{"compound": "ordered Mg0.5Hg0.5Se", "space_group": "P3m1", "system": "Mg-site Co (Co_Mg), growth conditions most conducive to defect formation", "method": "r2SCAN+rVV10 with HSE06 band edges", "defect formation energy at mid-gap [eV]": 0.24}
{"compound": "AgCa4Cu", "space_group": "C2/c", "method": "DFT-r2SCAN", "plasma energy [eV]": 3.09, "Fermi-surface rms average of v_F [×10⁵ m/s]": 4.02, "product of resistivity and mean free path [×10⁻¹⁶ Ω m²]": 22.7, "smallest principal plasma frequency [eV]": 2.70, "largest principal plasma frequency [eV]": 3.52, "figure of merit ρλ along the optimal transport axis [×10⁻¹⁶ Ω m²]": 18.2}
{"compound": "Cu2NdO8Sm3", "space_group": "P4mm", "method": "DFT-r2SCAN", "remark": "4f levels left out", "energy above hull (E_hull) [meV/atom]": 1, "calculated density [g/cm^3]": 7.63, "total mag. moment w/o 4f contribution [μB per formula unit]": 0.00}
{"compound": "double perovskite Ba2MoO6Zn", "system": "H in an interstitial position (H_i)", "method": "r2SCAN with HSE06 band edges", "remark": "further charges may be stable", "photoluminescence linewidth at room temperature for recombination of a valence-band hole with the defect in charge state 0 [eV]": 0.61}
{"compound": "Gd2O9W2", "space_group": "P-1", "method": "DFT-r2SCAN", "Pugh's ductility index (B/G)": 2.10, "longitudinal wave velocity [km s⁻¹]": 4.83, "transverse sound velocity [km s⁻¹]": 2.61, "average sound velocity [km s⁻¹]": 2.91, "Θ_D [K]": 372, "minimum lattice thermal conductivity [W/(m K)]": 1.0}
{"compound": "As4Bi6MgO20", "space_group": "P-1", "method": "DFT-r2SCAN", "calculated band-gap energy [eV]": 3.90}
{"compound": "amorphous SiO2/HfO2 with an oxide layer of 50% B and 50% Mo", "method": "DFT-r2SCAN", "remark": "a learned potential made the glass", "threshold voltage shift [V]": -0.224, "change in thickness on adding the layer [angstrom]": 3.35, "formation energy per cation from the crystalline oxide [eV]": -0.076}
{"compound": "AuCa2Pd", "space_group": "Fm-3m", "method": "DFT-HSE06", "density of states within about 0.2 eV of the Fermi energy [states/eV per atom]": 0.338, "average Fermi velocity [10⁵ m/s]": 8.578}
{"compound": "defect chalcopyrite Al2CdTe4", "space_group": "I-4", "system": "Al interstitial (Al_i)", "method": "r2SCAN+rVV10 with HSE06 band edges", "remark": "further charges may be stable", "N_unpaired (q = +3)": 0.00, "N_unpaired (q = +2)": 1, "N_unpaired (q = +1)": 0.00}
{"compound": "Al5SrY4", "space_group": "P4/mmm", "method": "DFT-r2SCAN", "shear modulus G [GPa]": 33.5, "Young modulus [GPa]": 83.7, "negative ratio of transverse to axial strain": 0.25, "calculated density [g/cm^3]": 3.89, "K [GPa]": 55.9, "A_U": 3.6}
{"compound": "a-Al-Si-O-N (cation ratio Al:Si = 88:12, N/(N+O) = 0.16)", "method": "r2SCAN+rVV10", "remark": "a learned potential made the glass", "phonon heat capacity C_v(100 K) in the harmonic approximation [J/(g K)]": 0.214, "phonon heat capacity C_v(150 K) in the harmonic approximation [J/(g K)]": 0.385, "phonon heat capacity C_v(200 K) in the harmonic approximation [J/(g K)]": 0.539, "phonon heat capacity C_v(250 K) in the harmonic approximation [J/(g K)]": 0.668, "phonon heat capacity C_v(300 K) in the harmonic approximation [J/(g K)]": 0.771, "phonon heat capacity C_v(400 K) in the harmonic approximation [J/(g K)]": 0.916}
{"compound": "YNbPt2Sn2", "space_group": "Pmn21", "system": "holes", "method": "HSE06 with spin–orbit coupling", "maximum PF/τ at room temperature [×10¹⁰ W/(m K² s)]": 6.6, "maximum PF/τ at 600 K [×10¹⁰ W/(m K² s)]": 13, "maximum PF/τ at 900 K [×10¹⁰ W/(m K² s)]": 20}
{"compound": "AgAsCaO4", "space_group": "I-4", "method": "B1WC", "calculated band-gap energy [eV]": 3.27}
{"compound": "Al6Cu3Rh", "space_group": "Pnnm", "method": "DFT-r2SCAN", "Rh-4d N(E_F) per eV per Rh atom": 0.23, "Cu-3d N(E_F) per eV per Cu atom": 0.065, "Al-3p N(E_F) per eV per Al atom": 0.21}
{"compound": "europium(III) tungstate", "space_group": "C2/c", "method": "DFT-r2SCAN", "average QTAIM atomic volume of Eu [Å3]": 14.7, "average QTAIM atomic volume of W [Å3]": 10.0, "average QTAIM atomic volume of O [Å3]": 14.6}
{"compound": "As2SSc3", "space_group": "Immm", "method": "DFT-r2SCAN", "median phonon energy weighted by contribution to the resistivity at 77 K [meV]": 22}
{"compound": "potassium monoxide", "space_group": "P-3m1", "method": "HSE06+D3", "net magnetization [Bohr magnetons per atom]": 0.00}
{"compound": "AtCdSb", "space_group": "P21/m", "method": "r2SCAN+rVV10 shifted to the HSE06 gap", "RI (long-wavelength limit)": 2.87, "high-frequency dielectric constant ε_∞": 8.24, "index of refraction at 589 nm": 3.30, "optical birefringence (λ → ∞)": 0.076, "birefringence at 589 nm": 0.275, "threshold energy for direct absorption of 1 per micrometer [eV]": 1.10}
{"compound": "zircon-type ZrSiO4", "space_group": "I41/amd", "system": "diffusion of interstitial Al, +3 charge state", "method": "DFT-HSE06", "E_mig along [0 0 1] [eV]": 0.51}
{"compound": "ZFO", "space_group": "P3m1", "method": "DFT-HSE06", "calculated band-gap energy [eV]": 2.67, "experimental value": "ZnFe2O4 (Fd-3m): band gap 1.9 eV (approximate value)"}
{"compound": "FeSi2Zr2", "space_group": "C2/m", "method": "DFT-r2SCAN", "44 component of the elastic stiffness tensor in Voigt notation [GPa]": 110, "55 component of the elastic stiffness tensor in Voigt notation [GPa]": 97.5, "66 component of the elastic stiffness tensor in Voigt notation [GPa]": 115, "15 component of the elastic stiffness tensor in Voigt notation [GPa]": -13.1, "25 component of the elastic stiffness tensor in Voigt notation [GPa]": 8.4, "35 component of the elastic stiffness tensor in Voigt notation [GPa]": 5.3}
{"compound": "Ba3CaO9U2", "space_group": "P-3m1", "method": "r2SCAN+U", "size of the spin moment per uranium atom with spin-orbit interaction included [μB]": 0.82}
{"compound": "C6H15ClN2O", "space_group": "P21", "method": "DFT-r2SCAN", "E_g (r2SCAN, no SOC) [eV]": 4.98}
{"compound": "CoPt", "space_group": "C2/m", "method": "DFT-r2SCAN", "size of the spin moment per cobalt atom with spin-orbit interaction included [μB]": 2.15, "size of the spin moment per platinum atom with spin-orbit interaction included [μB]": 0.41, "net spin magnetisation including spin-orbit coupling [μB per formula unit]": 2.42}